{"formula": "Ga2Mg5", "sg": "Ibam, No. 72", "xc": "DFT-r2SCAN", "theoretical band gap [eV]": 0.00}
{"formula": "tetragonal zircon BiVO4", "sg": "I41/amd", "case": "(101) surface, ending in Bi over 2 O", "xc": "DFT-r2SCAN", "surface energy [J/m²]": 0.47}
{"formula": "GaLa3O6", "sg": "Cmc2_1, No. 36", "case": "T/K = 600", "xc": "DFT-r2SCAN", "median free path (heat carriers) [nm]": 20, "median speed (heat carriers) [km/s]": 2.6, "median lifetime (heat carriers) [ps]": 5.9}
{"formula": "AlInTi2", "sg": "P4/mmm, No. 123", "case": "+1.6% (100) biaxial strain", "xc": "DFT-HSE06", "density of states within about 0.2 eV of the Fermi level [states/eV per atom]": 0.546, "mean Fermi velocity [10⁵ m/s]": 4.320, "energy relative to the unstrained cell [meV/atom]": 6.029, "mean in-plane stress, positive in tension [GPa]": 3.316}
{"formula": "YOBr", "sg": "R-3m, No. 166", "xc": "rev-vdW-DF2", "bulk modulus [GPa]": 40}
{"formula": "YCu3O6H6Cl3", "sg": "P-3m1, No. 164", "xc": "DFT-r2SCAN", "electron mass (in the ab plane) [m_e]": 17}
{"formula": "Na3B7O12", "sg": "P-1, No. 2", "xc": "r²SCAN shifted to the HSE06 gap", "refractive index at long wavelengths": 1.52, "electronic permittivity": 2.31, "refractive index at 589 nm": 1.53, "birefringence at long wavelengths": 0.044, "birefringence at 589 nm": 0.045, "Abbe number": 84}
{"formula": "SnAg2Te2Se", "sg": "Cmc2_1, No. 36", "xc": "HSE06 + spin-orbit coupling", "undoped conductivity over relaxation time (a, 300 K) [×10¹⁸ per Ω m s]": 0.00044, "undoped conductivity over relaxation time (a, 600 K) [×10¹⁸ per Ω m s]": 0.054, "undoped conductivity over relaxation time (a, 900 K) [×10¹⁸ per Ω m s]": 0.30, "undoped conductivity over relaxation time (b, 300 K) [×10¹⁸ per Ω m s]": 0.00072, "undoped conductivity over relaxation time (b, 600 K) [×10¹⁸ per Ω m s]": 0.084, "undoped conductivity over relaxation time (b, 900 K) [×10¹⁸ per Ω m s]": 0.46}
{"formula": "Nb2O5", "sg": "P1", "case": "S on O's site, site 1a at 0.62 0.4 0.85", "xc": "DFT-HSE06", "transition level above valence band (+4/+2) [eV]": 1.85, "transition level below conduction band (+4/+2) [eV]": 1.20}
{"formula": "2H-WSe2", "case": "substitutional Ru impurity at the W site", "xc": "DFT-HSE06", "zero phonon line (electron capture at charge +1) [eV]": 1.04, "relaxation energy (electron capture at charge +1) [eV]": 0.18, "mean phonon energy (electron capture at charge +1) [meV]": 17, "lower bound on the Huang Rhys factor (electron capture at charge +1)": 11.1, "classical barrier to nonradiative capture (electron capture at charge +1) [eV]": 1.01, "emission peak if radiative (electron capture at charge +1) [eV]": 0.86}
{"formula": "Mg6Cd2S5Te3", "sg": "P3m1, No. 156", "xc": "PET-MAD-S 1.6 (machine-learned potential)", "lowest optical phonon at the zone centre (negative if imaginary) [cm⁻¹]": 21.10}
{"formula": "TiAs2O7", "sg": "P2_1/c, No. 14", "xc": "DFT-r2SCAN", "field gradient Vzz (Ti) [×10²¹ V/m²]": 1.29, "field gradient's asymmetry (Ti)": 0.93, "quadrupole coupling size (Ti) [MHz]": 7.69, "highest NQR line (Ti) [MHz]": 1.50}
{"formula": "Zn2PbTe3", "sg": "Imm2, No. 44", "xc": "DFT-HSE06", "lowest optical phonon at the zone centre (negative if imaginary) [cm⁻¹]": 28.18}
{"formula": "NaN3", "sg": "R-3m", "xc": "DFT-r2SCAN", "mean Bader basin volume (Na) [Å³]": 8.7, "mean Bader basin volume (N) [Å³]": 16.2}
{"formula": "rutile-type NiF2", "case": "(101) face, terminated by F over Ni, from the bulk band edges", "xc": "DFT-HSE06", "surface ionization energy [eV]": 8.84}
{"formula": "HfTe3", "sg": "Cmcm, No. 63", "xc": "DFT-HSE06", "theoretical band gap [eV]": 0.00}
{"formula": "B5PAs3Sb", "sg": "R3m", "xc": "DFT-PBEsol", "bulk modulus [GPa]": 136}
{"formula": "two-layer pseudowollastonite (CaSiO3)", "case": "substitutional Pt impurity at the Si site (site 1 of 2), 1 out of 6", "xc": "r²SCAN+rVV10", "net spin moment of the cell [μB]": 2, "largest spin moment on one atom [μB]": 0.630}
{"formula": "HfSrK2Te4", "sg": "P2/m, No. 10", "xc": "r²SCAN+rVV10", "field gradient Vzz (Sr) [×10²¹ V/m²]": -2.01, "field gradient's asymmetry (Sr)": 0.88, "quadrupole coupling size (Sr) [MHz]": 14.8, "highest NQR line (Sr) [MHz]": 2.30, "field gradient Vzz (Hf) [×10²¹ V/m²]": -13.9, "field gradient's asymmetry (Hf)": 0.15}
{"formula": "CuNi2Ba2", "sg": "Immm, No. 71", "xc": "DFT-r2SCAN", "mean Bader charge (Ba) [e]": 1.03, "mean Bader charge (Ni) [e]": -0.76, "mean Bader charge (Cu) [e]": -0.53}
{"formula": "MnCuTeSe", "sg": "R3m, No. 160", "xc": "r²SCAN+rVV10", "states at the Fermi level per eV per atom of its element (Cu 3d)": 0.40, "states at the Fermi level per eV per atom of its element (Mn 3d)": 0.18, "states at the Fermi level per eV per atom of its element (Te 5s)": 0.010, "states at the Fermi level per eV per atom of its element (Te 5p)": 0.88, "states at the Fermi level per eV per atom of its element (Se 4p)": 0.26}
{"formula": "CaSr4S5", "sg": "I4/mmm, No. 139", "case": "conduction electrons", "xc": "r²SCAN + spin-orbit coupling", "Seebeck coefficient at 600 K (doping 1e+18 per cm³) [μV/K]": -582, "Seebeck coefficient at 600 K (doping 1e+19 per cm³) [μV/K]": -385, "Seebeck coefficient at 600 K (doping 1e+20 per cm³) [μV/K]": -194, "Seebeck coefficient at 600 K (doping 1e+21 per cm³) [μV/K]": -59}
{"formula": "N", "sg": "C222_1, No. 20", "xc": "rVV10", "lowest optical phonon at the zone centre (negative if imaginary) [cm⁻¹]": 38.99}
{"formula": "RhSF", "sg": "P3m1", "case": "at 600 K", "xc": "r²SCAN+rVV10", "lattice thermal conductivity (a) [W/(m K)]": 24, "lattice thermal conductivity (b) [W/(m K)]": 24, "lattice thermal conductivity (c) [W/(m K)]": 1.6}
{"formula": "Pt4In5Hf", "sg": "C2/m, No. 12", "xc": "DFT-PBEsol", "density of states within about 0.4 eV of the Fermi level [states/eV per atom]": 0.275, "shear modulus (Hill average) [GPa]": 46.48, "Young's modulus (Hill average) [GPa]": 124.8, "highest zone-centre vibration of the computed cell [cm⁻¹]": 185.0, "energy of mixing from Hf3Pt2 and In3Pt2 in the P-3m1 structure [meV/atom]": -50.21, "Poisson's ratio (Hill average)": 0.343}
{"formula": "Sc2CF", "sg": "R-3m, No. 166", "xc": "DFT-PBEsol", "formation energy [eV per atom]": -1.70}
{"formula": "D019 Mn3Ge", "case": "-2.4% (11-20) biaxial strain", "xc": "PET-OMat-S (machine-learned potential)", "remark": "without LO-TO splitting", "highest zone-center phonon frequency [cm⁻¹]": 330}
{"formula": "ThHfFe2H6", "sg": "R-3m", "xc": "DFT-r2SCAN", "energy above hull [meV/atom]": 58, "cohesive energy [eV/atom]": 3.94, "density [g/cm³]": 9.66, "formation energy with spin-orbit coupling [eV/atom]": -0.378}
{"formula": "AuBa2P", "sg": "R3m, No. 160", "xc": "DFT-PBEsol", "lowest optical phonon at the zone centre (negative if imaginary) [cm⁻¹]": 53.67}
{"formula": "glassy Al–Sc–O (26.8 at.% Al, 13.2 at.% Sc and 60 at.% O)", "xc": "r²SCAN with HSE06's shift", "remark": "a learned potential made the glass", "theoretical Tauc gap [eV]": 5.861, "refractive index at 633 nm": 1.820}
{"formula": "Yb2O2CN2", "sg": "P-3m1, No. 164", "xc": "r²SCAN and HSE06", "highest polar longitudinal frequency [cm-1]": 2246}
{"formula": "BiI3/PbI2 vdW heterojunction", "xc": "r²SCAN+rVV10", "binding energy [meV/Å²]": 8.25, "spacing [Å]": 3.779}